* MgCd$_2$Te$_3$ [#9]: Boltzmann equation in the hybrid HSE06 HSE06 Boltzmann-transport lattice thermal conductivity anisotropy (highest/lowest direction) at 300 K 1.12, lowest directional lattice thermal conductivity at 300 K from the Boltzmann transport equation with HSE06 4.39 W/(m K), mean relative phonon linewidth at 300 K (BTE, HSE06) 1.40 %, HSE06-BTE ⟨κ$_l$⟩ at 300 K 4.64 W/(m K), isotropically averaged κ$_{ph}$ for 20 nm grains at 300 K at the HSE06 level 0.993 W/(m K)